1. Lu3Sb5O12 (space group I-43m): DFT-r2SCAN net spin moment 0.00 μB per atom
2. Hf6RhBi2 (space group P-62m): DFT-r2SCAN absorptive part of the interband relative permittivity at 3 eV 14, absorptive part of the interband relative permittivity at 5 eV 12